First-principles data

Hf2Ge (I4/mcm) was studied in rev-vdW-DF2, where its lowest zone-center optical phonon frequency (negative if imaginary) equals 82.53 cm^-1.
CsMgAgS2 (Cmme) was studied in r²SCAN+D3(BJ), where its lowest zone-center optical phonon frequency (negative if imaginary) equals 32.86 cm^-1, its average electronic part of the relative permittivity equals 4.216 and its mean long-wavelength refractive index equals 2.053.
MgRhZn (Pm) was studied in DFT-PBEsol, where its lowest zone-center optical phonon frequency (negative if imaginary) equals 73.75 cm^-1, its electron-phonon interaction constant lambda equals 0.191 and its electron mean free path at 300 K equals 16.31 nm.
Within DFT-PBEsol, CaCdAl8O14 (C2) (uniaxial [010] strain of +0.75%) is found to have a lowest zone-center optical phonon frequency (negative if imaginary) of 37.59 cm^-1, an average electronic part of the relative permittivity of 2.983 and a mean long-wavelength refractive index of 1.727.
ZrRuCoAl (F-43m) was studied in DFT-HSE06, where its lowest zone-center optical phonon frequency (negative if imaginary) equals 240.1 cm^-1.
ordered AgAl0.5Ga0.5Se2 (I-4) was studied in PET-OMAD-S (machine-learned potential), where its lowest zone-center optical phonon frequency (negative if imaginary) equals 20.92 cm^-1.
BaLa2O4 (Cmcm) was studied in MACE-MPA-0 (machine-learned potential), where its lowest zone-center optical phonon frequency (negative if imaginary) equals 24.78 cm^-1.
AgLi2PS4 (I-42m) (sheared by +4.5% between the [100] and [001] axes) was studied in DFT-HSE06, where its lowest zone-center optical phonon frequency (negative if imaginary) equals 54.18 cm^-1.